DFT results

Task: estimate the revPBE result for Fe₃Al₂Si₄ (#63).
Answer: spin moment of Fe 0.00 μB